Task: estimate the r2SCAN result for Tl2Cu(SeO4)2·6H2O (P21/c).
Answer: elastic constant C<sub>44</sub> 8.5 GPa, elastic constant C<sub>55</sub> 14.7 GPa, elastic constant C<sub>66</sub> 5.7 GPa, elastic constant C<sub>15</sub> -6.9 GPa, elastic constant C<sub>25</sub> 1.3 GPa and elastic constant C<sub>35</sub> -2.5 GPa

Q: What does r2SCAN give for tetragonal SrAgGa<sub>6</sub> (No. 123)?
A: The elastic constant C<sub>11</sub> is 80.9 GPa, the elastic constant C<sub>12</sub> is 50.4 GPa, the elastic constant C<sub>13</sub> is 45.5 GPa, the elastic constant C<sub>33</sub> is 117 GPa, the elastic constant C<sub>44</sub> is 27.3 GPa and the elastic constant C<sub>66</sub> is 17.0 GPa.

Q: What does r2SCAN give for tetragonal Er<sub>2</sub>Au<sub>2</sub>Sn (No. 136)?
A: The elastic constant C<sub>11</sub> is 140 GPa, the elastic constant C<sub>12</sub> is 84.4 GPa, the elastic constant C<sub>13</sub> is 66.8 GPa, the elastic constant C<sub>33</sub> is 124 GPa, the elastic constant C<sub>44</sub> is 50.9 GPa and the elastic constant C<sub>66</sub> is 47.0 GPa.

Task: estimate the r2SCAN+U result for BaCo(SeO3)2 (Pnma).
Answer: elastic constant C<sub>44</sub> 26.7 GPa, elastic constant C<sub>55</sub> 30.8 GPa and elastic constant C<sub>66</sub> 32.9 GPa

Q: What does r2SCAN give for monoclinic RuBiSb (No. 14)?
A: The elastic constant C<sub>44</sub> is 108 GPa, the elastic constant C<sub>55</sub> is 84.0 GPa, the elastic constant C<sub>66</sub> is 43.7 GPa, the elastic constant C<sub>15</sub> is -0.4 GPa, the elastic constant C<sub>25</sub> is 0.0 GPa and the elastic constant C<sub>35</sub> is -0.5 GPa.

Q: What does r2SCAN+rVV10 give for C9H12Cu2N8O3 (P-1)?
A: The elastic constant C<sub>24</sub> is 0.2 GPa, the elastic constant C<sub>25</sub> is -1.9 GPa, the elastic constant C<sub>26</sub> is -12.0 GPa, the elastic constant C<sub>34</sub> is 3.5 GPa, the elastic constant C<sub>35</sub> is -2.2 GPa and the elastic constant C<sub>36</sub> is -5.1 GPa.

Q: What does r2SCAN give for tetragonal TaW<sub>4</sub>Mo<sub>5</sub> (No. 123)?
A: The elastic constant C<sub>11</sub> is 510 GPa, the elastic constant C<sub>12</sub> is 172 GPa, the elastic constant C<sub>13</sub> is 175 GPa, the elastic constant C<sub>33</sub> is 502 GPa, the elastic constant C<sub>44</sub> is 117 GPa and the elastic constant C<sub>66</sub> is 118 GPa.

Q: What does r2SCAN+U+rVV10 give for MgCr2F12 (P-1)?
A: The elastic constant C<sub>24</sub> is -1.4 GPa, the elastic constant C<sub>25</sub> is 0.6 GPa, the elastic constant C<sub>26</sub> is 3.8 GPa, the elastic constant C<sub>34</sub> is -0.6 GPa, the elastic constant C<sub>35</sub> is -3.4 GPa and the elastic constant C<sub>36</sub> is 2.7 GPa.

Task: estimate the r2SCAN result for tetragonal YNiAl<sub>6</sub> (No. 123).
Answer: elastic constant C<sub>11</sub> 182 GPa, elastic constant C<sub>12</sub> 38.2 GPa, elastic constant C<sub>13</sub> 65.0 GPa, elastic constant C<sub>33</sub> 157 GPa, elastic constant C<sub>44</sub> 69.5 GPa and elastic constant C<sub>66</sub> 61.7 GPa

Task: estimate the r2SCAN result for triclinic InPO<sub>4</sub>·H<sub>2</sub>O (No. 2).
Answer: elastic constant C<sub>24</sub> 3.1 GPa, elastic constant C<sub>25</sub> -2.0 GPa, elastic constant C<sub>26</sub> 8.5 GPa, elastic constant C<sub>34</sub> -17.4 GPa, elastic constant C<sub>35</sub> -10.9 GPa and elastic constant C<sub>36</sub> -1.2 GPa

Task: estimate the r2SCAN+rVV10 result for monoclinic C<sub>12</sub>H<sub>14</sub>N<sub>2</sub>O (No. 4).
Answer: elastic constant C<sub>44</sub> 7.4 GPa, elastic constant C<sub>55</sub> 5.1 GPa, elastic constant C<sub>66</sub> 6.1 GPa, elastic constant C<sub>15</sub> -0.5 GPa, elastic constant C<sub>25</sub> -1.4 GPa and elastic constant C<sub>35</sub> 2.5 GPa

Task: estimate the r2SCAN result for monoclinic ordered Zr<sub>0.5</sub>Ti<sub>2.5</sub>N<sub>2</sub> (No. 12).
Answer: elastic constant C<sub>44</sub> 133 GPa, elastic constant C<sub>55</sub> 84.8 GPa, elastic constant C<sub>66</sub> 129 GPa, elastic constant C<sub>15</sub> -14.5 GPa, elastic constant C<sub>25</sub> -8.8 GPa and elastic constant C<sub>35</sub> 13.7 GPa

Q: What does r2SCAN+rVV10 give for alpha-Ti(HPO<sub>4</sub>)<sub>2</sub>·H<sub>2</sub>O?
A: The elastic constant C<sub>46</sub> is 10.4 GPa.

Q: What does r2SCAN give for rhombohedral Mg<sub>2</sub>Pd<sub>4</sub>GaSn (No. 166)?
A: The elastic constant C<sub>11</sub> is 205 GPa, the elastic constant C<sub>12</sub> is 97.4 GPa, the elastic constant C<sub>13</sub> is 85.6 GPa, the elastic constant C<sub>33</sub> is 216 GPa, the elastic constant C<sub>44</sub> is 40.0 GPa and the elastic constant C<sub>14</sub> is -19.4 GPa.

Task: estimate the r2SCAN result for orthorhombic lithium tetrabromozincate (No. 62).
Answer: elastic constant C<sub>44</sub> 9.9 GPa, elastic constant C<sub>55</sub> 9.1 GPa and elastic constant C<sub>66</sub> 9.9 GPa

Q: What does r2SCAN+rVV10 give for monoclinic C<sub>10</sub>H<sub>16</sub>Cl<sub>2</sub>N<sub>4</sub> (No. 15)?
A: The elastic constant C<sub>44</sub> is 4.3 GPa, the elastic constant C<sub>55</sub> is 7.2 GPa, the elastic constant C<sub>66</sub> is 7.8 GPa, the elastic constant C<sub>15</sub> is 2.8 GPa, the elastic constant C<sub>25</sub> is -1.0 GPa and the elastic constant C<sub>35</sub> is 9.7 GPa.